Computed values

PBEsol+DMFT predicts that YCo3NiSn in P2/m, #10 has an electronic heat capacity coefficient γ of 65.64 mJ/(mol K²).
PBEsol+DMFT gives CoCu in Pm-3m, #221 an electronic heat capacity coefficient γ of 45.78 mJ/(mol K²).